Simulation summary

hexagonal ZrTiBSe (space group P-6m2, no. 187); PBEsol; stiffness matrix element C33 283.5 GPa; stiffness matrix element C44 132.6 GPa; Voigt-Reuss-Hill Poisson ratio ν$_{VRH}$ 0.217; longitudinal sound velocity v$_l$ (polycrystalline) 6.769 km/s; speed of sound (shear waves, polycrystal) 4.070 km/s; elastic Debye temperature θ$_D$ 538.1 K
triclinic Bi$_2$O$_3$(SeO$_4$) (space group P1, no. 1); r2SCAN; convex hull distance ΔE$_{hull}$ 201 meV per atom; atomisation energy per atom 3.49 eV/atom; D$_{calc}$ 6.94 g/cm3; energy of formation including the spin-orbit interaction -0.693 eV/atom
monoclinic neodymium diselenide (space group P2$_1$/c, no. 14), calculated at 300 K; r²SCAN+rVV10; phonon frequency below which 50% of the heat is carried for a grain size of 100 nm 59 cm⁻¹; phonon frequency below which 90% of the heat is carried for a grain size of 100 nm 128 cm⁻¹
Ba3SbBO3 (space group P63/mmc); HSE06; computed min. direct gap 2.44 eV; computed band gap with SOC 2.32 eV
monoclinic Pt$_3$AgP (space group C2/m, no. 12); r2SCAN; σ$_{abs}$/V for a small spherical nanoparticle in water at λ = 400–700 nm 20 μm²/μm³; σ$_{abs}$/V for a small spherical nanoparticle in water at λ = 700–1350 nm 5.5 μm²/μm³
Cs2HgSiTe4 (space group I-42m); r²SCAN+rVV10; G-modulus 9.4 GPa; tensile modulus 24.4 GPa; ν 0.29; D$_{calc}$ 5.56 g/cm3; hydrostatic bulk modulus 19.3 GPa; universal elastic anisotropy index 1.0
rhombohedral Be$_4$Zn$_4$S$_5$Se$_3$ (space group R3m, no. 160); PBEsol; directional harmonic mean hole mass ⟨1/m$_h$*⟩⁻¹ 0.478 m_0; G$_H$ 41.75 GPa; isotropic Young's modulus in the Voigt–Reuss–Hill (VRH) scheme 106.7 GPa; stiffness matrix element C11 135.2 GPa; stiffness matrix element C12 53.90 GPa
orthorhombic CaLa$_2$Zn$_2$ (space group Cmcm, no. 63); r2SCAN; bare Drude plasma energy 2.64 eV; minimum unscreened ħω_p over polarizations 2.21 eV; lowest volume plasmon energy E$_p$ 11.35 eV; −Re(ε)/Im(ε) at a wavelength of 633 nm 0.50; absorptance averaged over the solar spectrum in the opaque limit 34 %; daylight transmission at 10 nm thickness 26 %